Simulation summary

According to DFT (r2SCAN), Ge9 Li4 O20 (space group No. 5) has a minimum germanium–oxygen bond distance d_min of 1.73 Å and a minimum lithium–oxygen bond distance d_min of 1.90 Å.